First-principles data

amorphous SiO2/largely crystalline HfO2 with an oxide layer of 50% In and 50% Mo by r2SCAN with HSE06's opening (remark: a learned potential made the glass) => theoretical energy gap of the slab 3.318 eV
a-SiO2/largely crystalline HfO2 with a layer of (Bi,Sn)O_x, Bi:Sn = 50:50, at 3.6×10¹⁴ cations/cm² by r2SCAN with HSE06's opening (remark: a learned potential made the glass; this method failed its lab check) => theoretical energy gap of the slab 4.204 eV